Simulation summary

Crystal & Symmetry & System & Method & Remark & Result \\
\hline
NdSiBO5 & P31 & (11-20) surface & r2SCAN & - & specific surface energy 0.96 J/m2 \\
monoclinic LuCr4Am3O12 & Pm & - & r²SCAN+U & - & hole effective mass along b 6.0 m0; m_h* along a 6.0 m0 \\
hexagonal TaCu5 & P-62m & - & r2SCAN & - & volume 12.6 Å³ per atom \\
cubic Ca4MgRu & F-43m & - & r2SCAN & - & density ρ 2.61 g/cm³; energy relative to the most stable decomposition products 77 meV atom⁻¹; E_coh 2.69 eV atom⁻¹; density of states at the Fermi level 0.41 per eV per atom \\
BaSrZnAl & R3m & - & PBEsol+SOC & - & density of electronic states g(E) within roughly 0.2 eV on either side of the Fermi level 1.117 states/eV per atom; average electron speed at the Fermi level 2.335 10⁵ m/s \\
monoclinic Tl3BS3 & P21/m & native sulfur interstitial (S_i), in the growth that favours it most & r²SCAN with HSE06 band edges & further charges may be stable & defect formation energy with E_F halfway between the VBM and CBM 0.52 eV \\
orthorhombic Fe2Au5Si & Pbam & - & optB86b-vdW & not the ground state & computed bandgap 0.00 eV \\
Ba3Ru2OsO9 & R-3m & - & r2SCAN & - & net magnetization 0.00 μB/atom \\
monoclinic C10H6Br2Cl4CuN2 & C2/c & - & r²SCAN+rVV10 & - & computed minimum direct band gap 1.41 eV \\
CuZn(110) bonded to orthorhombic perovskite-type LaGaO3(100) & - & - & r²SCAN+rVV10 & this method failed a lab check: a work of adhesion's change between two substrates & work of separation (WoS) 1.13 J/m2; W_adh (upper limit 2 × metal surface energy) 1.13 J/m2; Young–Dupré contact angle 108 degrees \\
triclinic Zn2(HPO3)2·5H2O & P-1 & negative charge carriers (e⁻) & HSE06 with spin–orbit coupling & - & absolute Seebeck coefficient S(T = 900 K) at doping level N = 1e+18 cm⁻³ -641 μV K⁻¹; absolute Seebeck coefficient S(T = 900 K) at doping level N = 1e+19 cm⁻³ -443 μV K⁻¹; absolute Seebeck coefficient S(T = 900 K) at doping level N = 1e+20 cm⁻³ -249 μV K⁻¹; absolute Seebeck coefficient S(T = 900 K) at doping level N = 1e+21 cm⁻³ -70 μV K⁻¹ \\
Hf3Cu2Al4 & C2/m & - & r2SCAN & - & ρλ along the worst axis 23.7 ×10⁻¹⁶ Ω m² \\